{"formula": "Bi2Ge3Se6", "sg": "R3m, #160", "case": "for T = 300 K", "xc": "r2SCAN+rVV10", "size of cubic forces relative to harmonic forces in per cent for classical thermal motion": 20, "percent 4-phonon contribution to τ⁻¹ of heat-carrying phonons": 8, "off-diagonal contribution to lattice thermal conductivity in percent": 11}